Calculated properties

Q: What does r2SCAN+D3(BJ) give for Rb₂CuAuO₄ (space group Amm2)?
A: The volume of the conventional unit cell (Z = 2) is 321.1 Å³ and the volume per atom is 20.07 Å³.

Task: estimate the mBEEF result for NaLiS (space group P4/nmm).
Answer: volume of the conventional unit cell (6 atoms) 102.1 Å³

Q: What does MACE-MPA-0+D3(BJ) (machine-learned potential) give for ordered Sn₀.₈₇₅Si₀.₁₂₅ (space group P3m1)?
A: The volume of the conventional unit cell is 257.8 Å³ and the number of atoms in the cell is 8.

Task: estimate the r²SCAN result for Ni₃PbBiS₂ (space group R3̄m).
Answer: volume of the conventional unit cell (hexagonal axes, 21 atoms) 378.4 Å³ and volume per atom 18.02 Å³

Task: estimate the HSE06 result for Li2HgGeS3Se (space group Cm).
Answer: volume of the conventional unit cell (16 atoms) 352.8 Å³ and volume per atom 22.05 Å³

Q: What does PET-OMat-S (machine-learned potential) give for SrZrWO₆ (space group P312)?
A: The volume of the conventional unit cell (9 atoms) is 136.6 Å³.

Task: estimate the r²SCAN result for Ta4NiBeH2 (space group I422).
Answer: volume of the conventional unit cell (Z = 2) 191.4 Å³

Q: What does PBE give for La₂YLuO₆ (space group Pm)?
A: The volume of the conventional unit cell (10 atoms) is 150.4 Å³.

Task: estimate the BLYP result for rocksalt lanthanum antimonide.
Answer: volume of the conventional unit cell 297.3 Å³ and number of formula units Z 4

Q: What does SevenNet-l3i5 (machine-learned potential) give for C₃Si (space group Pmma) (remark: doubtful: it relaxed to a cell whose proportions differ from the given one's by over 8%)?
A: The volume of the conventional unit cell (Z = 2) is 64.10 Å³ and the volume per atom is 8.012 Å³.

Task: estimate the HSE06 result for BaGaH₅ (space group F4̄3m).
Answer: volume of the conventional unit cell 340.7 Å³, number of atoms in the cell 28 and volume per atom 12.17 Å³

Task: estimate the r²SCAN result for MoAl12 (space group Im-3).
Answer: volume of the conventional unit cell (Z = 2) 428.0 Å³

Task: estimate the PBEsol result for Fe₂Pd (space group P3̄m1).
Answer: volume of the conventional unit cell 38.19 Å³ and number of atoms in the cell 3

Q: What does r2SCAN+rVV10 give for Rb₃RhCl₇ (space group P4/mbm)?
A: The volume of the conventional unit cell is 624.1 Å³ and the number of atoms in the cell is 22.

Task: estimate the r2SCAN+SOC result for ordered Ta₀.₅Nb₀.₅GeSi (space group Amm2).
Answer: volume of the conventional unit cell (12 atoms) 184.5 Å³ and volume per atom 15.37 Å³

Q: What does r2SCAN+U give for BaVO3 (space group P1)?
A: The volume of the conventional unit cell is 326.0 Å³, the number of formula units Z is 5 and the volume per atom is 13.04 Å³.

Q: What does r²SCAN give for Cu₇O₃ (space group R3̄)?
A: The volume of the conventional unit cell (hexagonal axes) is 1486 Å³ and the number of formula units Z is 12.

Task: estimate the PBE result for pyrite-type platinum diphosphide.
Answer: volume of the conventional unit cell 190.0 Å³ and number of formula units Z 4

Q: What does HISS give for Hf₂TiN₃ (space group Immm)?
A: The volume of the conventional unit cell (Z = 2) is 130.1 Å³.

Q: What does r²SCAN give for Cu3PS4 (space group P-43m)?
A: The volume of the conventional unit cell (8 atoms) is 137.3 Å³ and the volume per atom is 17.16 Å³.

Task: estimate the r²SCAN result for Ba₂CaLaBi₃ (space group P2₁3).
Answer: volume of the conventional unit cell (28 atoms) 1089 Å³ and volume per atom 38.88 Å³

Task: estimate the r2SCAN+rVV10 result for YBiTeS2 (space group R3m).
Answer: volume of the conventional unit cell (hexagonal axes, Z = 3) 420.3 Å³

Task: estimate the r2SCAN+rVV10 result for Rb₂CeErSe₄ (space group P2/m).
Answer: volume of the conventional unit cell (8 atoms) 249.5 Å³

Task: estimate the LDA result for silicon (Si).
Answer: volume of the conventional unit cell (8 atoms) 159.9 Å³

Task: estimate the PET-OMat-S (machine-learned potential) result for Ti₃Nb₂VN₆ (space group Amm2).
Answer: volume of the conventional unit cell 237.5 Å³ and number of formula units Z 2

Task: estimate the r²SCAN result for LiPa₂PuS₄ (space group P2/m).
Answer: volume of the conventional unit cell 167.8 Å³, number of atoms in the cell 8 and volume per atom 20.98 Å³

Q: What does r²SCAN give for ordered Ba₀.₅Ca₁.₅Zn (space group P4mm)?
A: The volume of the conventional unit cell (6 atoms) is 198.2 Å³.

Task: estimate the r2SCAN+U+rVV10 result for PbCu6O8 (space group Fm-3m).
Answer: volume of the conventional unit cell 787.2 Å³, number of atoms in the cell 60 and volume per atom 13.12 Å³

Task: estimate the r²SCAN result for InHfTi₂N₄ (space group P2/m).
Answer: volume of the conventional unit cell (8 atoms) 87.16 Å³

Q: What does r²SCAN give for Fe13InGa2 (space group Amm2)?
A: The volume of the conventional unit cell (Z = 2) is 402.0 Å³.

Task: estimate the r²SCAN result for GdSnO (space group P4/nmm).
Answer: volume of the conventional unit cell (6 atoms) 125.3 Å³

Task: estimate the EAM (force field) result for Pd₇CuAu (space group Cm).
Answer: volume of the conventional unit cell 264.5 Å³, number of formula units Z 2 and volume per atom 14.70 Å³